Calculations on MgGa₂SiN₄ [No. 31] with HSE06+D3 yield a unit cell volume of 171.2 Å³, a number of formula units Z of 2 and a volume per atom of 10.70 Å³.